tetragonal ReOCl4 in I4 by r²SCAN+rVV10 -> unit cell volume (Z = 2) 277.8 Å³
Hg5Se2Te3 in I-4m2 by LAK -> unit cell volume 706.8 Å³, number of formula units Z 2
cubic PtYLiGe in F-43m by HSE06 -> unit cell volume 272.9 Å³, number of formula units Z 4
orthorhombic NiFe2 in Cmme by EAM (force field) -> unit cell volume (12 atoms) 136.8 Å³, volume per atom 11.40 Å³
orthorhombic Cu2MnLi3 in Pmmn by r²SCAN -> unit cell volume (Z = 2) 176.4 Å³
orthorhombic Mn3Co2O8 in Pmn21 by r²SCAN -> unit cell volume (26 atoms) 257.9 Å³
tetragonal Al4CuSi in I41/amd by r²SCAN -> unit cell volume 403.6 Å³, number of formula units Z 4, volume per atom 16.82 Å³
monoclinic Pb2KCsO3 in C2 by MACE-MPA-0+D3(BJ) (machine-learned potential) -> unit cell volume (Z = 4) 689.0 Å³